{"compound": "Sr2RuSnO6", "space_group": "P4/mcc", "method": "DFT (PBE)", "unit-cell volume [Å³]": 263.1, "number of formula units Z": 2}
{"compound": "triclinic Mg3Mn4Al2", "space_group": "No. 2", "method": "DFT (PBE)", "unit-cell volume (18 atoms) [Å³]": 286.2}
{"compound": "triclinic ZnPbSn2P3Sb", "space_group": "No. 1", "method": "PET-OMAD-S (machine-learned potential)", "unit-cell volume [Å³]": 213.5, "number of formula units Z": 1}
{"compound": "rhombohedral MnAs2O7", "space_group": "No. 148", "method": "r²SCAN+U", "unit-cell volume (hexagonal axes) [Å³]": 407.1, "number of atoms in the cell": 30}